[r2SCAN meta-GGA] Ba2Ir4Sn3Sb [P-4m2], Sn-119 Moessbauer spectrometry: ⟨δ⟩ relative to CaSnO3 or SnO2 = 1.68 mm/s
[r2SCAN meta-GGA] Ti3Pt2Au [P4/mmm]: fractional change in magnetic moment per fractional change in volume = 0.78, bulk modulus = 186 GPa
[r2SCAN meta-GGA] BaHf(PO4)2 [P-3], temp. 300 K: lattice thermal conductivity (κl) along [100] = 1.5 W/m·K, lattice thermal conductivity along the b axis = 1.5 W/m·K, κL along c = 1.1 W/m·K
[MS2] CsK2InCl6 [R-3] (remark: doubtful: it includes the strain energy of another functional's geometry): energy of mixing ΔE_mix (reference states: K3InCl6 and Cs3InCl6, both in space group R-3) = 13.12 meV per atom